{"formula": "TiAu4Al3", "sg": "P4/mmm", "xc": "PET-OMat-S (machine-learned potential)", "unit cell volume [Å³]": 133.3, "number of formula units Z": 1}
{"formula": "cubic platinum digermanide", "sg": "Fm-3m", "xc": "HSE03", "cell volume (12 atoms) [Å³]": 217.4}